First-principles data

| Crystal | Space group | Theory | Density of electronic states at ε_F [per eV per atom] |
|---|---|---|---|
| orthorhombic Pd6Ag5Au | Cmmm | r²SCAN | 0.39 |
| orthorhombic EuAuIn4 | Cmcm | r²SCAN | 0.33 |
| orthorhombic BiSc6S4 | Cmcm | r²SCAN | 0.52 |
| rhombohedral YScTe2 | R-3m | r2SCAN+rVV10 | 0.66 |
| Mn2NiGa martensite | I-4m2 | r²SCAN | 0.64 |
| tetragonal BaFeRhAs2 | I-4m2 | r²SCAN | 0.72 |
| monoclinic ScZr2Zn | Cm | r²SCAN | 0.79 |
| tetragonal K2Mg5Sn3 | I4/mmm | r²SCAN | 0.29 |
| tetragonal Mg2Rh2As | P4/mbm | r²SCAN | 0.45 |
| tetragonal SrRh2GeSi | P4/nmm | r²SCAN | 0.44 |
| cubic Ni5GaSe8 | F-43m | r²SCAN | 0.35 |
| orthorhombic Sr2NiGa3 | Pmm2 | r²SCAN | 0.71 |
| trigonal Sc3Sb2S | P-3m1 | r²SCAN | 0.32 |
| monoclinic CoRhSe4 | P2/m | r2SCAN+rVV10 | 0.67 |
| monoclinic BaSr2Al2Sb4 | C2/m | r2SCAN+rVV10 | 0.051 |
| monoclinic BaPtBi | C2/m | r2SCAN+rVV10 | 0.48 |
| CsCl-type LuPd | - | r²SCAN | 0.52 |
| monoclinic ZrAu2Zn6 | C2/m | r²SCAN | 0.30 |
| monoclinic Ni5Te | C2/m | r²SCAN | 0.93 |
| monoclinic Mg3Au4Ga2 | C2/m | r²SCAN | 0.27 |
| orthorhombic BaRuAl4 | Pmma | r²SCAN | 0.54 |
| Sr2AgSb2 | C2/m | r2SCAN+rVV10 | 0.042 |
| orthorhombic Sr3Pt4Sb4 | Immm | r2SCAN+rVV10 | 0.46 |
| Ho3Mn3Ga2Si | P-62m | r²SCAN | 0.46 |